Calculated properties

At the r²SCAN level, zinc-blende BeSe in F-43m shows a band gap at 300 K in r2SCAN of 2.94 eV. Experimentally, it has a band gap of 4.0 eV.